First-principles data

HgIrLi2 (space group I4/mmm)
functional: DFT-r2SCAN
remark: doubtful
mean Fermi velocity ⟨v_F⟩: 6.660 10⁵ m/s

trigonal As1 Sb1 Zn1 (space group P3m1), using the HgSbAs cell parameters
functional: DFT (LDA)
remark: doubtful
mean Fermi velocity ⟨v_F⟩: 8.539 10⁵ m/s

PtCoO₂ delafossite, (10-10) plane strained biaxially by +3%, remaining dimensions unchanged
functional: DFT-PBEsol
mean Fermi velocity ⟨v_F⟩: 4.609 10⁵ m/s
total energy per atom referenced to zero strain: 36.40 meV atom⁻¹
direction-averaged in-plane stress σ_ip (positive for tension): 17.71 GPa

rhombohedral lanthanum(II) bromide (space group R3m)
functional: HSE06+D3(BJ)
mean Fermi velocity ⟨v_F⟩: 1.630 10⁵ m/s

cubic Ca3 Zn1 (space group Pm-3m)
functional: vdW-DF3-opt1
remark: doubtful
mean Fermi velocity ⟨v_F⟩: 2.315 10⁵ m/s

L21 ZrAu₂In
functional: SCAN
remark: doubtful
mean Fermi velocity ⟨v_F⟩: 7.785 10⁵ m/s

cubic Fe1 Mo1 V2 (space group Fm-3m), using the V₂CrFe cell parameters
functional: DFT-r2SCAN
remark: doubtful
mean Fermi velocity ⟨v_F⟩: 2.887 10⁵ m/s

cubic Ag1 Cu1 La1 Sc1 (space group F-43m)
functional: DFT-PBEsol
remark: doubtful
mean Fermi velocity ⟨v_F⟩: 2.836 10⁵ m/s

tetragonal Sn1 Te3 (space group P4/mmm)
functional: WC+SOC
remark: doubtful
mean Fermi velocity ⟨v_F⟩: 8.703 10⁵ m/s

cubic La1 Ru1 (space group Pm-3m)
functional: DFT-r2SCAN
remark: doubtful
mean Fermi velocity ⟨v_F⟩: 6.706 10⁵ m/s

orthorhombic Cd1 Pt1 Rh1 Zn1 (space group Pmmm)
functional: r2SCAN+D3(BJ)-ATM
remark: doubtful
mean Fermi velocity ⟨v_F⟩: 6.913 10⁵ m/s

monoclinic ordered Sn₀.₅Ge₀.₅ (space group C2/m), under biaxial strain of -1.2% in the (010) plane
functional: revTPSS
remark: doubtful
mean Fermi velocity ⟨v_F⟩: 8.905 10⁵ m/s